Compound & Symmetry & System & Functional & Lattice vibrational contribution to the entropy at room temperature within SCPH on a PBEsol-corrected potential [J/(mol K)] & Dynamical stabilization temperature (SCPH, PBEsol-corrected potential) [K] & 300 K anharmonicity metric σ without zero-point fluctuations (SCPH, machine-learned force field corrected to PBEsol) \\
\hline
MnCo3 & Fm-3m & temperature: 300 & self-consistent phonons (a learned potential corrected by PBEsol, on DFT's structure as the potential relaxed it when warm) & 111.2 & 0.0 & 0.17 \\